tetragonal niobium trialuminide (NbAl3) [P4/mmm, No. 123] by r2SCAN -> lowest optical phonon at the zone centre (negative if imaginary) 102.1 cm⁻¹, mean linear thermal expansion coefficient at 300 K 11.20 10⁻⁶/K, thermal expansion coefficient across the c axis at 300 K 11.68 10⁻⁶/K, thermal expansion coefficient along the c axis at 300 K 10.25 10⁻⁶/K, mean Grüneisen parameter at 300 K 1.671, heat capacity at constant pressure at 300 K 92.64 J/(mol K)
Ba2ZnSbN [P21/m] by r²SCAN+rVV10 -> isochoric heat capacity (50 K) 54.5 J/(mol K), isochoric heat capacity (100 K) 89.0 J/(mol K), isochoric heat capacity (200 K) 110.0 J/(mol K), isochoric heat capacity (298 K) 117.0 J/(mol K), isochoric heat capacity (600 K) 122.5 J/(mol K), isochoric heat capacity (1000 K) 124.0 J/(mol K)
orthorhombic HfZr5VSb2 [Amm2, No. 38] by PBEsol+DMFT -> electronic heat capacity coefficient γ 16.425 mJ/(mol K²)
YAgGa [P-62m] by r2SCAN -> energy above hull 32 meV/atom, cohesive energy 3.82 eV/atom, states at Fermi level 0.57 per eV per atom, unenhanced Sommerfeld coefficient 4.05 mJ/(mol K²), density 7.07 g/cm³
trigonal Ba3Ag2Zn2P4 [P-3m1, No. 164] by r²SCAN+rVV10 -> vibrational entropy (50 K) 56 J/(mol K), vibrational entropy (100 K) 161 J/(mol K), vibrational entropy (200 K) 315 J/(mol K), vibrational entropy (298 K) 416 J/(mol K), vibrational entropy (600 K) 603 J/(mol K), vibrational entropy (1000 K) 741 J/(mol K)
tetragonal Ba2Ag3ZnSn4 [P-4m2, No. 115] by r2SCAN -> energy above hull 16 meV/atom, cohesive energy 3.14 eV/atom, states at Fermi level 0.40 per eV per atom, unenhanced Sommerfeld coefficient 9.5 mJ/(mol K²), density 7.13 g/cm³, formation energy with spin-orbit coupling -0.426 eV/atom
tetragonal Ti2MoSi [P4/mmm, No. 123] by r2SCAN -> energy above hull 57 meV/atom, cohesive energy 5.44 eV/atom, states at Fermi level 0.38 per eV per atom, unenhanced Sommerfeld coefficient 3.56 mJ/(mol K²), density 6.10 g/cm³
tetragonal Y2NiPt4Ge3 [P-4m2, No. 115] by r2SCAN -> energy above hull 60 meV/atom, cohesive energy 5.60 eV/atom, states at Fermi level 0.63 per eV per atom, unenhanced Sommerfeld coefficient 14.7 mJ/(mol K²), density 11.46 g/cm³, formation energy with spin-orbit coupling -0.862 eV/atom
ZrMnSb [Pnma] by r2SCAN -> energy above hull 14 meV/atom, cohesive energy 4.35 eV/atom, states at Fermi level 0.52 per eV per atom, unenhanced Sommerfeld coefficient 3.63 mJ/(mol K²), density 7.51 g/cm³, formation energy with spin-orbit coupling -0.527 eV/atom
Ca6Ag2Ga [Fmmm] by r2SCAN -> energy above hull 38 meV/atom, cohesive energy 2.60 eV/atom, states at Fermi level 0.56 per eV per atom, unenhanced Sommerfeld coefficient 11.97 mJ/(mol K²), density 3.17 g/cm³
tetragonal LaRh2Si2O [I4/mmm, No. 139] by PBEsol+DMFT -> electronic heat capacity coefficient γ 6.876 mJ/(mol K²)
rhombohedral MgNi2IrO6 [R3, No. 146] by r²SCAN+U -> isochoric heat capacity (50 K) 17 J/(mol K), isochoric heat capacity (100 K) 63 J/(mol K), isochoric heat capacity (200 K) 144 J/(mol K), isochoric heat capacity (298 K) 188 J/(mol K), isochoric heat capacity (600 K) 231 J/(mol K), isochoric heat capacity (1000 K) 242 J/(mol K)
CaFeOSe [Pnma] by r2SCAN -> vibrational entropy (50 K) 11.2 J/(mol K), vibrational entropy (100 K) 37.6 J/(mol K), vibrational entropy (200 K) 83.2 J/(mol K), vibrational entropy (298 K) 116.8 J/(mol K), vibrational entropy (600 K) 181.6 J/(mol K), vibrational entropy (1000 K) 231.6 J/(mol K)
tetragonal PtAg4Zn5 [P4/mmm, No. 123] by r2SCAN -> energy above hull 51 meV/atom, cohesive energy 2.60 eV/atom, states at Fermi level 0.26 per eV per atom, unenhanced Sommerfeld coefficient 6.1 mJ/(mol K²), density 10.37 g/cm³, formation energy with spin-orbit coupling -0.142 eV/atom
NiIrPt [P4mm] by r2SCAN -> energy above hull 46 meV/atom, cohesive energy 5.86 eV/atom, states at Fermi level 0.75 per eV per atom, unenhanced Sommerfeld coefficient 5.31 mJ/(mol K²), density 18.32 g/cm³, formation energy with spin-orbit coupling -0.036 eV/atom
hexagonal Sc2Ir3Si [P63/mmc, No. 194] by r2SCAN -> energy above hull 17 meV/atom, cohesive energy 6.74 eV/atom, states at Fermi level 0.50 per eV per atom, unenhanced Sommerfeld coefficient 7.02 mJ/(mol K²), density 12.13 g/cm³, formation energy with spin-orbit coupling -1.052 eV/atom
monoclinic Pd6PtAu [C2/m, No. 12] by r2SCAN -> energy above hull 8 meV/atom, cohesive energy 4.25 eV/atom, states at Fermi level 1.25 per eV per atom, unenhanced Sommerfeld coefficient 23.52 mJ/(mol K²), density 13.98 g/cm³, formation energy with spin-orbit coupling -0.042 eV/atom
Ag3CuS2 [I41/a] by r2SCAN -> vibrational entropy (50 K) 69.0 J/(mol K), vibrational entropy (100 K) 132.6 J/(mol K), vibrational entropy (200 K) 216.6 J/(mol K), vibrational entropy (298 K) 271.8 J/(mol K), vibrational entropy (600 K) 373.2 J/(mol K), vibrational entropy (1000 K) 449.4 J/(mol K)
filled skutterudite CaFe4P12 by r2SCAN -> energy above hull 30 meV/atom, cohesive energy 4.08 eV/atom, states at Fermi level 0.43 per eV per atom, unenhanced Sommerfeld coefficient 17.2 mJ/(mol K²), density 4.48 g/cm³
orthorhombic Ca2Zn5Sn [Cmcm, No. 63] by r2SCAN -> energy above hull 41 meV/atom, cohesive energy 2.20 eV/atom, states at Fermi level 0.49 per eV per atom, unenhanced Sommerfeld coefficient 9.20 mJ/(mol K²), density 5.34 g/cm³, formation energy with spin-orbit coupling -0.357 eV/atom
rhombohedral V6W [R-3, No. 148], fixed Ta6W cell by PBEsol+DMFT -> electronic heat capacity coefficient γ 65.359 mJ/(mol K²)
orthorhombic HfTa2Ru3 [Cmmm, No. 65] by r2SCAN -> energy above hull 70 meV/atom, cohesive energy 7.36 eV/atom, states at Fermi level 0.80 per eV per atom, unenhanced Sommerfeld coefficient 11.28 mJ/(mol K²), density 14.51 g/cm³, formation energy with spin-orbit coupling -0.515 eV/atom
BiCuOS [P4/nmm] by r2SCAN -> vibrational entropy (50 K) 21.2 J/(mol K), vibrational entropy (100 K) 54.0 J/(mol K), vibrational entropy (200 K) 104.0 J/(mol K), vibrational entropy (298 K) 138.8 J/(mol K), vibrational entropy (600 K) 204.8 J/(mol K), vibrational entropy (1000 K) 255.2 J/(mol K)
CoNi [P-6m2] by r2SCAN -> energy above hull 31 meV/atom, cohesive energy 4.68 eV/atom, states at Fermi level 0.92 per eV per atom, unenhanced Sommerfeld coefficient 4.36 mJ/(mol K²), density 9.22 g/cm³